Calculated properties

According to r2SCAN+rVV10, Ag2HgGeTe4 (space group I-42m) has an absorption of a small sphere in water (400 to 700 nm) of 9.1 μm²/μm³ and an absorption of a small sphere in water (700 to 1350 nm) of 4.9 μm²/μm³. At the r2SCAN+rVV10 level, cubic LuLiFr2Cl6 (space group Fm-3m) shows a volume of 28 Å³/atom. According to DFT-r2SCAN, Mn2CoPt8 (space group C2/m) has a magnetisation of 0.22 T and a spin polarisation at Fermi level of -11 %. According to DFT-r2SCAN, monoclinic Sn4AgCu (space group C2/c) has a mean Bader basin volume (Cu) of 14.5 Å³, a mean Bader basin volume (Ag) of 23.3 Å³ and a mean Bader basin volume (Sn) of 26.3 Å³. According to DFT-r2SCAN, Cr2IrAl2B2 (space group Cmmm) has an electrons per atom (filled shells, B 2p) of 2.5 and a band centre from the Fermi level (filled shells, B 2p) of -5.46 eV. At the DFT-r2SCAN level, orthorhombic In2NiY (space group Cmcm) shows a mean linear thermal expansion at 300 K of 13.5 ppm/K, a mean linear thermal expansion from 300 to 1000 K of 13.9 ppm/K, a fully quasi harmonic thermal expansion at 300 K of 14.6 ppm/K, a mean Gruneisen parameter at 300 K of 1.79, a thermal pressure at 300 K of 3.5 MPa/K and a zero point swelling of 0.39 % of volume. According to DFT-r2SCAN, cubic Na6O9Se2 (space group Fm-3m) has a field gradient Vzz (Na) of -0.98 ×10²¹ V/m², a field gradient's asymmetry (Na) of 0.00, a quadrupole coupling size (Na) of 2.47 MHz, a highest NQR line (Na) of 1.24 MHz and a field gradient Vzz (Se) of 0.00 ×10²¹ V/m². According to HSE06 with spin–orbit coupling, n-type carriers in triclinic Au2BaGeSeS3 (space group P1) has a highest power factor over relaxation time (300 K) of 4.3 ×10¹⁰ W/(m K² s), a highest power factor over relaxation time (600 K) of 13 ×10¹⁰ W/(m K² s) and a highest power factor over relaxation time (900 K) of 24 ×10¹⁰ W/(m K² s). At the r2SCAN+rVV10 level, rhombohedral SnHgI2 (space group R3m) shows a field gradient Vzz (Sn) of 0.71 ×10²¹ V/m² and a field gradient's asymmetry (Sn) of 0.00. At the DFT-r2SCAN level, monoclinic ScYLi2SeS3 (space group Pm) shows a density of 3.375 g/cm³, a mean distance to the nearest neighbour of 2.644 Å, a lattice constant a of 6.609 Å, a lattice constant b of 3.839 Å, a lattice constant c of 6.676 Å and a β of the conventional cell of 110.3 °. According to PBEsol+DMFT, tetragonal CuEr2O4 (space group I4/mmm) has a largest lasting moment of a d shell in the paramagnet of 0.239 μB, a largest instantaneous moment of a d shell of 0.800 μB and a mass enhancement of the quasiparticles of 2.121. At the r2SCAN+rVV10 level, triclinic NH4CuWSe4 (space group P1) shows an electron density of states mass of 2.5 m_e, an effective density of conduction states at 300 K of 9.8e+19 per cm³, a distance to the next conduction band of 0.20 eV, a hole mass of 1.5 m_e, a hole density of states mass of 2.4 m_e and an effective density of valence states at 300 K of 9.5e+19 per cm³. At the DFT-r2SCAN level, tetragonal Ru4WV5 (space group P4/mmm) shows a volume of 14 Å³/atom. At the DFT (LDA) level, cubic Mn2La (space group Fd-3m) (remark: not the ground state) shows a volume of 16 Å³/atom. According to DFT-HSE06, monoclinic ZrIn2F6(001) (space group C2/m) (outermost layer In, subsurface 2 F, from the bulk band edges) has a surface electron affinity of 2.3 eV. According to r2SCAN+rVV10, monoclinic Al2GaBiS6 (space group C2/c) has an elastic constant (C44) of 8.4 GPa, an elastic constant (C55) of 16.9 GPa, an elastic constant (C66) of 11.3 GPa, an elastic constant (C15) of -6.5 GPa, an elastic constant (C25) of -6.9 GPa and an elastic constant (C35) of -16.6 GPa. At the DFT-r2SCAN level, monoclinic W2As3 (space group P21/m) shows a plasma frequency of 2.31 eV, a rms Fermi velocity of 3.18 ×10⁵ m/s, a resistivity times mean free path of 32.1 ×10⁻¹⁶ Ω m², a lowest plasma frequency of 1.62 eV, a highest plasma frequency of 2.98 eV and a resistivity times mean free path along best axis of 20.0 ×10⁻¹⁶ Ω m². At the DFT-r2SCAN level, the (01-18) surface of Na2CoAlO4 (space group R-3m) (no spin) shows a surface ionization energy of 3.6 eV. At the r2SCAN and r2SCAN+rVV10 level, triclinic SrMo2O11Se2 (space group P-1) shows an electronic permittivity of 3.84, an ionic permittivity of 7.18, a refractive index of 1.96, a birefringence of 0.328, a reflectance below the gap of 0.105 and an electronic polarisability of 26.9 Å³ per formula unit. According to DFT-r2SCAN, Na6InF12 (space group R-3) has an electron mass (in the ab plane) of 4.0 m_e and an electron mass (along c) of 3.3 m_e. At the DFT-r2SCAN level, tetragonal Hg2TlCs2F7 (space group I4/mmm) shows an energy of formation of -2.1 eV/atom. According to DFT (LDA), Ta5S8 (space group C2/m) has a density of states within about 0.4 eV of the Fermi level of 0.366 states/eV per atom. At the r2SCAN+U level, triclinic FeNi3Li3O8 (space group P-1) shows an other spins edge below the valence band top of 0.36 eV and an other spins edge above the conduction band bottom of 0.21 eV. According to DFT-r2SCAN, monoclinic AgAsO3 (space group C2/m) has a strongest infrared line of 508 cm-1, a strongest infrared line's intensity of 735 km/mol, a total infrared intensity of 2995 km/mol and a highest polar longitudinal frequency of 735 cm-1. According to DFT-r2SCAN, monoclinic Ga3Ti7 (space group C2/m) has an elastic constant (C11) of 194 GPa, an elastic constant (C12) of 90.1 GPa, an elastic constant (C13) of 40.5 GPa, an elastic constant (C22) of 136 GPa, an elastic constant (C23) of 103 GPa and an elastic constant (C33) of 193 GPa. At the r2SCAN with spin–orbit coupling level, BaCoGa2 (space group Cmcm) shows an orbital moments (spins along c, Co) of 0.098 μB and an orbital moments (spins along a, Co) of 0.088 μB. According to DFT-r2SCAN, tetragonal Rh4LaCaGe4 (space group P4/mmm) has a states at the Fermi level of 0.45 per eV per atom. According to HISS, orthorhombic Ni2CuAl3 (space group Imma) has a calculated band gap of 0.0 eV. According to DFT-PBEsol, trigonal LuY3La2O9 (space group P3m1) (under biaxial strain of -1.6% in the (10-10) plane) has an energy relative to the unstrained cell of 2.455 meV/atom and a mean in-plane stress, positive in tension of -1.681 GPa. At the r2SCAN+rVV10 level, monoclinic BiTmRb2S4 (space group P2/m) (remark: 4f levels left out) shows an energy above hull of 0.0 meV/atom, a density of 5.17 g/cm³ and a formation energy with spin-orbit coupling of -1.518 eV/atom. At the r2SCAN+rVV10 with HSE06 band edges level, P63/mmc ruthenium(0001)/Cmc21 Mg2PN3(100) (remark: this method failed a lab check: a barrier's change between two metals on one substrate) shows an electron barrier of 3.25 eV and a hole barrier of 1.90 eV. At the r2SCAN+rVV10 level, Pm-3m YZn(111) on P63/mmc Pt2Si3(0001) shows a work of separation of 3.11 J/m², a shortest distance across of 2.36 Å and a contact potential of -0.75 eV.